Calculated properties

SnGeSi2O8 (P1) / PBE / unit-cell volume 245.7 Å³ / number of formula units Z 1
beta-Ga2O3 (C2/m) / PBEsol / unit cell volume 211.6 Å³ / number of formula units Z 4
Bi2Sc2N (P-3m1, No. 164) / r2SCAN / volume of the conventional unit cell (5 atoms) 110.8 Å³
MoTiNb4 (P-3m1, No. 164) / r2SCAN / unit cell volume 103.8 Å³ / number of formula units Z 1
MgKSb (P4/nmm, No. 129) / r2SCAN+rVV10 / volume of the conventional unit cell (Z = 2) 188.3 Å³
La4Te3S (Pm-3m, No. 221) / r2SCAN+rVV10 / conventional cell volume 254.9 Å³ / number of formula units Z 1
LiKO (R3m) / MACE-MPA-0 (machine-learned potential) / volume of the unit cell (hexagonal axes) 140.0 Å³ / number of atoms in the cell 9
MgBeSe2 (I-42d) / r2SCAN / unit cell volume 341.4 Å³ / number of formula units Z 4 / volume per atom 21.34 Å³
BiMgBaCl (P4/nmm, No. 129) / PBEsol / cell volume V 283.2 Å³ / number of formula units Z 2
Al3B2N4Sb (R3m, No. 160) / HSE06 / volume of the unit cell (hexagonal axes, 30 atoms) 333.9 Å³
Mo3NbSc2 (R-3m, No. 166) / r2SCAN+rVV10 / unit cell volume (hexagonal axes) 333.1 Å³ / number of formula units Z 3
Al4Sc4O11 (P1, No. 1) / r2SCAN+rVV10 / unit cell volume 183.7 Å³ / number of formula units Z 1 / volume per atom 9.670 Å³